| compound | symmetry | theory | remark | result |
|---|---|---|---|---|
| AgGdGe | P-62m | LAK | - | volume of the conventional unit cell 200.5 Å³; number of atoms in the cell 9; volume per atom 22.28 Å³ |
| BaHo2O5Pd | P4/mbm | DFT (PBEsol) | - | volume of the conventional unit cell 242.7 Å³; number of formula units Z 2 |
| Au2BaGa2Hf | P-6m2 | r2SCAN+rVV10 | - | volume of the conventional unit cell (Z = 1) 135.0 Å³ |
| GeSi3 | R3m | HSE06 hybrid DFT | - | volume of the conventional unit cell (hexagonal axes, 24 atoms) 497.6 Å³ |
| Al5Fe4Pt | P4/mmm | MACE-MPA-0 (machine-learned potential) | - | volume of the conventional unit cell 122.3 Å³; number of atoms in the cell 10 |
| Ti2W5 | R-3m | OFR2 | - | volume of the conventional unit cell (hexagonal axes) 329.0 Å³; number of atoms in the cell 21; volume per atom 15.67 Å³ |
| BiO5RhZn2 | Pmmm | r2SCAN+rVV10 | - | volume of the conventional unit cell 110.7 Å³; number of atoms in the cell 9; volume per atom 12.30 Å³ |
| KMn2O4 | P-1 | r2SCAN+U | - | volume of the conventional unit cell (Z = 1) 94.57 Å³ |
| AsBiLi2O6 | C2 | SevenNet-0 (machine-learned potential) | - | volume of the conventional unit cell (20 atoms) 239.7 Å³ |
| cubic BaF2 | - | r2SCAN+D3 | - | volume of the conventional unit cell 235.7 Å³; number of formula units Z 4 |
| LuGaAl2O6 | R3 | DFT (PBE) | - | volume of the conventional unit cell (hexagonal axes) 306.2 Å³; number of atoms in the cell 30 |
| HfOS | P213 | r2SCAN+rVV10 | - | volume of the conventional unit cell 181.6 Å³; number of atoms in the cell 12 |
| Se5Tl2 | I4/m | PET-OMAD-S (machine-learned potential) | - | volume of the conventional unit cell (14 atoms) 389.0 Å³ |
| As3OTaY2 | Immm | DFT (PBEsol) | - | volume of the conventional unit cell 290.4 Å³; number of atoms in the cell 14 |
| Cs2I6U | P-3m1 | SevenNet-0 (machine-learned potential) | doubtful: the cell may not be fully relaxed | volume of the conventional unit cell (9 atoms) 470.6 Å³; volume per atom 52.29 Å³ |
| jadarite B3HLiNaO8Si | - | AM05 | - | volume of the conventional unit cell 608.4 Å³; number of atoms in the cell 60 |
| Zr4IrCu | Cmmm | MACE-MPA-0 (machine-learned potential) | - | volume of the conventional unit cell (12 atoms) 233.6 Å³ |
| AlBi2FeO6 | C2/m | PET-OMat-S (machine-learned potential) | - | volume of the conventional unit cell (Z = 2) 240.8 Å³; volume per atom 12.04 Å³ |
| KNiO2 | I-42d | PET-OMat-S (machine-learned potential) | - | volume of the conventional unit cell 244.8 Å³; number of formula units Z 4; volume per atom 15.30 Å³ |
| Er2Ga12Ni | P4/nbm | DFT (PBE) | - | volume of the conventional unit cell (30 atoms) 552.0 Å³; volume per atom 18.40 Å³ |
| Hf3Sn2Ti | Fmm2 | PET-OMat-S (machine-learned potential) | - | volume of the conventional unit cell (24 atoms) 520.7 Å³ |
| Cd3SSe3Zn | Cm | PET-OMat-S (machine-learned potential) | - | volume of the conventional unit cell 436.9 Å³; number of atoms in the cell 16 |
| MgPd2Sb | Immm | BLYP | - | volume of the conventional unit cell 151.3 Å³; number of formula units Z 2; volume per atom 18.91 Å³ |
| BrIPb | P3m1 | DFT-LDA | - | volume of the conventional unit cell (Z = 1) 107.2 Å³ |